Calculated properties

With HSE06, we obtain for electrons in NdBr3 in Cmcm a peak thermoelectric power factor per relaxation time at 300 K of 4.4 ×10¹⁰ W/(m K² s), a peak thermoelectric power factor per relaxation time at 600 K of 12 ×10¹⁰ W/(m K² s) and a peak thermoelectric power factor per relaxation time at 900 K of 23 ×10¹⁰ W/(m K² s).